Computed values

[r²SCAN+rVV10 with HSE06 band edges] F4̄3m AlSb(110)/P2₁/m Bi₂In₄S₉(001) junction: E_v(AlSb) - E_v(Bi₂In₄S₉) = 0.89 eV
[r²SCAN+rVV10 with HSE06 band edges] P42/ncm AuI(001) on Pm-3m BaSnO3(100): E_v(AuI) - E_v(BaSnO₃) = 1.13 eV, E_c(AuI) - E_c(BaSnO₃) = 0.646 eV
[r²SCAN+rVV10 with HSE06 band edges] I41/a SrWO4(001) on Fm-3m SrO(100): E_v(SrWO₄) - E_v(SrO) = -1.95 eV, E_c(SrWO₄) - E_c(SrO) = -0.771 eV
[r²SCAN+rVV10 with HSE06 band edges] F4̄3m GaP(110)/P4₂/mnm SnO₂(100) junction, fit 2: E_v(GaP) - E_v(SnO₂) = 2.60 eV, E_c(GaP) - E_c(SnO₂) = 1.96 eV
[r²SCAN+rVV10 with HSE06 band edges] R3̄m TlBiS₂(0001)/R3̄m Sb₂Te₃(0001) junction: E_v(TlBiS₂) - E_v(Sb₂Te₃) = 0.197 eV, E_c(TlBiS₂) - E_c(Sb₂Te₃) = 0.382 eV
[r²SCAN+rVV10 with HSE06 band edges] F4̄3m ZnSe(110)/Imma NiFe₂O₄(100) [spinel (110)] junction: E_v(ZnSe) - E_v(NiFe₂O₄) = 0.580 eV, E_c(ZnSe) - E_c(NiFe₂O₄) = 0.408 eV
[r²SCAN+rVV10 with HSE06 band edges] F4̄3m ZnS(110)/Fm3̄m K₂Se(110) junction: E_v(ZnS) - E_v(K₂Se) = 0.385 eV, E_c(ZnS) - E_c(K₂Se) = 0.828 eV
[HSE] I4̄2d CdSnP₂(100)/F4̄3m CdS(100) junction, fit 2 (remark: not checked against measurements): E_v(CdSnP₂) - E_v(CdS) = 1.39 eV, E_c(CdSnP₂) - E_c(CdS) = 0.48 eV
[r²SCAN+rVV10 with HSE06 band edges] R3̄ CaSnO₃(0001)/P4/nmm CaHI(001) junction: E_v(CaSnO₃) - E_v(CaHI) = 0.680 eV, E_c(CaSnO₃) - E_c(CaHI) = 1.57 eV
[r²SCAN+rVV10 with HSE06 band edges] Fm3̄m LiI(111)/Fm3̄m Li₂Se(111) junction: E_v(LiI) - E_v(Li₂Se) = -0.741 eV, E_c(LiI) - E_c(Li₂Se) = 0.546 eV
[r²SCAN+rVV10 with HSE06 band edges] Fd3̄m Si(111)/P3̄m1 PtS₂(0001) junction: E_v(Si) - E_v(PtS₂) = -0.51 eV, E_c(Si) - E_c(PtS₂) = -0.59 eV
[r²SCAN+rVV10 with HSE06 band edges] P4₂/mnm MgF₂(100)/I4/mmm K₂HgO₂(101) junction, fit 2: E_v(MgF₂) - E_v(K₂HgO₂) = -6.98 eV, E_c(MgF₂) - E_c(K₂HgO₂) = -0.637 eV
[r²SCAN+rVV10 with HSE06 band edges] Pnma NaMgF3(001) on R3c LiTaO3(11-20): E_v(NaMgF₃) - E_v(LiTaO₃) = -2.47 eV, E_c(NaMgF₃) - E_c(LiTaO₃) = 1.89 eV
[r²SCAN+rVV10 with HSE06 band edges] Pnma CaTiO₃(010)/P3̄m1 BaMg₂As₂(0001) junction: E_v(CaTiO₃) - E_v(BaMg₂As₂) = -3.20 eV, E_c(CaTiO₃) - E_c(BaMg₂As₂) = -0.851 eV
[r²SCAN+rVV10 with HSE06 band edges] F4̄3m BAs(110)/P2₁2₁2₁ BaGeO₃(001) junction: E_v(BAs) - E_v(BaGeO₃) = 3.36 eV, E_c(BAs) - E_c(BaGeO₃) = -0.39 eV
[r²SCAN+rVV10 with HSE06 band edges] Cmc2₁ Cs₂Se₃(010)/I4₁/a BaWO₄(001) junction: E_v(Cs₂Se₃) - E_v(BaWO₄) = 3.90 eV, E_c(Cs₂Se₃) - E_c(BaWO₄) = -0.68 eV